First-principles data

With DFT-r2SCAN, we obtain for Ni2RhGa3 (space group P4/mmm) a volume of 12 Å^3/atom.

With DFT-HSE06, we obtain for Al₃Ru (space group P4₂/mnm, #136) a calculated band gap Eg of 0.5 eV.

With r²SCAN with HSE06 band edges, we obtain for a vacant Se site in PdSe (space group P4₂/mbc, #135) (8g site at (0.4, 0.9, 0.25), under growth conditions most favorable to the defect) (remark: further charges may be stable) an energy of formation for net charge +2 with the electron chemical potential at the VBM of 2.08 eV and an energy of formation for net charge 0 with the electron chemical potential at the VBM of 2.08 eV.

Calculations on BaIrInGe (space group P4/nmm) with DFT-r2SCAN yield a bare intraband plasma frequency ħω_p of 4.68 eV, a minimum principal-axis bare plasma energy ħω_p,min of 1.22 eV, a lowest-energy plasmon of 10.41 eV, a plasmonic quality factor −ε1/ε2 at 633 nm of 0.37, a total solar absorptance of an opaque surface of 43 % and a luminous transmittance of a 10 nm thick film of 42 %.

With r²SCAN+rVV10 shifted to the HSE06 gap, we obtain for SnRbBr₂F (space group P2₁/m, #11) an absorption threshold for vertical transitions at α = 1 μm⁻¹ of 3.64 eV, a calculated absorption edge offset above Eg of 0.04 eV, an absorption threshold for vertical transitions at α = 10 μm⁻¹ of 4.24 eV, a direct absorption coefficient at 589 nm of 0.00 per μm and a theoretical maximum power conversion efficiency of a 0.5 μm thick solar cell from direct absorption of 0.7 %.

With DFT-HSE06, we obtain for BeZn₂O₃ (space group Imm2, #44) a calculated band gap Eg of 3.6 eV.

With PET-MAD-S 1.6 (machine-learned potential), we obtain for Pt₂Ru₄WTa (space group C2/m, #12) a compression modulus of 271 GPa.

With DFT-r2SCAN, we obtain for RhGa₂ScO₆ (space group Cm, #8) a volume of 11 Å^3/atom.